{"formula": "DyFeO3", "sg": "Pnma", "xc": "r²SCAN+U", "largest spin moment within a sphere without 4f moments [μB]": 3.93, "mean spin splitting in the top 1 eV of filled states [eV]": 0.018, "mean spin splitting in the bottom 1 eV of empty states [eV]": 0.006, "best other order less best altermagnet [meV per magnetic atom]": 28}
{"formula": "Sr₂Pb₂ErCu₃O₈", "sg": "P4/mmm, no. 123", "xc": "r²SCAN+U", "largest spin moment within a sphere without 4f moments [μB]": 0.59}